First-principles data

Calculations on the 121Sb nuclear gamma resonance (NGR) spectrum of Sc$_2$GeSb (space group Cmcm, no. 63) with r²SCAN yield a chemical isomer shift of antimony with respect to InSb of 1.21 mm/s, a Mössbauer quadrupole coupling of antimony of -1.01 mm/s, a main component V$_{zz}$ of the EFG tensor at Sb of 2.30 ×10²¹ V/m² and an electric field gradient asymmetry η at the antimony nucleus of 0.14. With r²SCAN, we obtain for H in an interstitial site at the interface between NiGe(101) and the Ge(111) substrate (1.79 × 10¹⁴ atoms per square centimeter) (remark: the Fermi level reaches a band edge; an idealized interface; this method failed its lab check) an electron Schottky barrier height of 0.36 eV and a valence-band Schottky barrier of 0.00 eV. Calculations on Sc$_3$Ru$_2$Pt (space group P-3m1, no. 164) with r²SCAN yield a minimum scandium–ruthenium bond distance d$_{min}$ of 2.71 Å and a minimum scandium–platinum bond distance d$_{min}$ of 2.78 Å. Calculations on lithium niobate-type MgTiO$_3$ (uniaxial strain ∥ [1-100]: +2.25%) with HSE (remark: doubtful) yield an effective mass of electrons of 1.72 m_e. With r²SCAN, we obtain for La$_4$Pd$_3$Cu (space group Pmm2, no. 25) a G of 14 GPa and a Young's modulus (Y) of 39 GPa. With r²SCAN, we obtain for Mg2CoIn3 (space group P63/mmc) a Co 3d electron count per atom (filled states) of 8.0, a Co 3d-band center vs. E$_F$ (occupied states) of -1.64 eV, an In 5s electron count per atom (filled states) of 1.2, an In 5s-band center vs. E$_F$ (occupied states) of -5.83 eV, an In 5p electron count per atom (filled states) of 2.7 and an In 5p-band center vs. E$_F$ (occupied states) of -3.40 eV. With r²SCAN, we obtain for Pd4CuAs2 (space group P4/mmm) a N(E$_F$) of 0.77 per eV per atom. With HSE, we obtain for cubic perovskite BaNpO$_3$ a calculated direct band gap of 3.27 eV. With HSE, we obtain for HfZr$_3$Ni$_2$ (space group P4mm, no. 99) a calculated band-gap energy of 0.00 eV. Calculations on BaCoGaN$_2$ (space group P2$_1$, no. 4) with r²SCAN yield a heat of formation of -0.41 eV per atom. Calculations on the cubic LiZn (111)/cubic ZnS (110) interface with r²SCAN+rVV10 (remark: this method failed a lab check: work of separation) yield a work of separation of 0.95 J m-2. Calculations on a (10-10) surface slab of La$_6$AlSb$_2$ (roughly 7 angstroms thick, using the ordered phase's crystallographic axes, outermost lanthanum atoms replaced by lutetium) with r²SCAN yield a work function of 3.13 eV. With HSE, we obtain for scheelite-type YVO$_4$ (under 6 GPa pressure) a (V − V$_0$)/V$_0$ of -3.560 %. Calculations on LaCoIn$_5$ (space group P4/mmm, no. 123) with r²SCAN yield a mean atomic volume of 23.6 Å^3/atom. Calculations on MnZn2Ga (space group P4/mmm) with r²SCAN with spin–orbit coupling yield a magnetocrystalline anisotropy constant of 0.071 MJ/m³, an E$_{MCA}$ of 0.025 meV per magnetic atom, a magnetocrystalline anisotropy field μ₀H_A of 0.27 T, a magnetic hardness parameter of 0.46, a theoretical maximum energy product of 82 kJ/m³ and a spin part of the magnetisation of 0.65 T. Calculations on Ba$_2$CoCu$_2$N$_2$ (space group Cmce, no. 64) (double counting: fixed, bands: r2scan, kelvin: 600) with r²SCAN+DMFT at 600 K with a fixed double counting, paramagnetic yield a charge gap of the paramagnetic DMFT solution of 0.0 eV. Calculations on Hf$_2$TaNbGe$_2$ (space group Immm, no. 71) (sheared by +1.5% between the [001] and [010] axes) with r²SCAN yield a lowest Γ-point phonon frequency excluding acoustic modes (imaginary reported as negative) of 92.30 1/cm. With r²SCAN+rVV10, we obtain for C$_{14}$H$_{18}$BrNO$_3$S (space group P-1, no. 2) an absolute value of the nuclear quadrupole coupling constant of sulfur of 7.09 MHz, a highest ν$_{NQR}$(S) of 3.55 MHz, a main component V$_{zz}$ of the EFG tensor at Br of 71.4 ×10²¹ V/m², an electric field gradient asymmetry η at the bromine nucleus of 0.03, an absolute value of the nuclear quadrupole coupling constant of bromine of 533 MHz and a highest ν$_{NQR}$(Br) of 267 MHz. Calculations on interstitial H in OsSbSe (space group P21/c) with r²SCAN with HSE06 band edges yield a (0/+1) donor level above the valence band of 1.33 eV, a (0/+1) donor level below the conduction band of 0.46 eV, a (-1/0) acceptor level above the valence band of 1.35 eV and a (-1/0) acceptor level below the conduction band of 0.44 eV. Calculations on MnVF$_4$ (space group P2$_1$/c, no. 14) with r²SCAN+U yield an effective mass of electrons at an angle of 3° to [101] of 0.55 m_e and an electron effective mass perpendicular to that direction of 0.59 m_e. Calculations on t-Fe$_3$B (space group I-4, no. 82) with r²SCAN yield an α$_a$ (300 K) of 10.1 ×10⁻⁶ K⁻¹, an axial thermal expansivity (1/b)(db/dT) at 300 K of 10.1 ×10⁻⁶ K⁻¹ and a linear thermal expansion coefficient along the c axis at 300 K of 10.0 ×10⁻⁶ K⁻¹. Calculations on Ca$_2$NiZn$_3$Ga$_4$ (space group P-4m2, no. 115) with r²SCAN yield a ρλ figure of merit along the worst transport axis of 19.3 ×10⁻¹⁶ Ω m². Calculations on hole transport in HfZr$_2$N$_4$ (space group Cmcm, no. 63) with HSE06 with spin–orbit coupling yield a Seebeck coefficient α for a doping density of 1e+18/cm³ at 600 K of 603 uV/K, a Seebeck coefficient α for a doping density of 1e+19/cm³ at 600 K of 418 uV/K, a Seebeck coefficient α for a doping density of 1e+20/cm³ at 600 K of 230 uV/K and a Seebeck coefficient α for a doping density of 1e+21/cm³ at 600 K of 83 uV/K. With r²SCAN, we obtain for Hf$_2$CoPt (space group Cmcm, no. 63) a total magnetic moment per atom of 0.00 μB/atom.